{"formula": "Ni2PtCu", "sg": "#119", "xc": "r²SCAN", "unscreened Drude plasma energy [eV]": 5.62, "minimum unscreened ħω_p over polarizations [eV]": 5.27, "plasmonic FOM (−Re ε/Im ε) at 633 nm": 0.61, "solar absorptance αs (opaque) [%]": 29, "visible transmittance T_vis at a film thickness of 10 nm [%]": 21, "energy width ΔE of the hyperbolic window [eV]": 0.00}